DFT results

- rhombohedral Ge2As (R-3m): r²SCAN+rVV10 magnetic moment 0.0 μ_B/atom
- Pd2Te2I (P-3m1): r²SCAN+rVV10 magnetic moment 0.0 μ_B/atom
- cubic In2PtI6 (Fm-3m): r²SCAN+rVV10 magnetic moment 0.0 μ_B/atom
- trigonal RhLaBa (P-3m1): PBE magnetic moment 0.0 μ_B/atom
- tetragonal BaNaCsH4 (I4mm): r2SCAN magnetic moment 0.0 μ_B/atom
- Na3TiPt4 (I-43m): r2SCAN magnetic moment 0.0 μ_B/atom
- rhombohedral TiHfCN (R3m): r2SCAN magnetic moment 0.0 μ_B/atom
- triclinic NiSiP2 (P-1): PBE magnetic moment 0.0 μ_B/atom
- trigonal Ta5C2S4 (P3m1): PBE magnetic moment 0.0 μ_B/atom
- cubic TlLiTe (F-43m): r²SCAN+rVV10 magnetic moment 0.0 μ_B/atom
- triclinic Mo2HgLaO8 (P-1): r2SCAN magnetic moment 0.0 μ_B/atom
- trigonal MoPSe2 (P-3m1): r²SCAN+D4 magnetic moment 0.0 μ_B/atom